Calculated properties

GePN3 (Cc), temperature: 300 by r2SCAN -> c-axis phonon thermal conductivity κ_ph at T = 300 K (Boltzmann transport equation, r²SCAN meta-GGA) 57.50 W/mK
Mg2GeO4 (Fd-3m), temperature: 300 by r2SCAN -> c-axis phonon thermal conductivity κ_ph at T = 300 K (Boltzmann transport equation, r²SCAN meta-GGA) 34.28 W/mK
cubic Al1 Pt1 Ta1 (No. 216), temperature: 300 by r2SCAN -> c-axis phonon thermal conductivity κ_ph at T = 300 K (Boltzmann transport equation, r²SCAN meta-GGA) 57.91 W/mK
K4Mg3ZnAs4 (P-42m), temperature: 300 by r2SCAN -> c-axis phonon thermal conductivity κ_ph at T = 300 K (Boltzmann transport equation, r²SCAN meta-GGA) 1.28 W/mK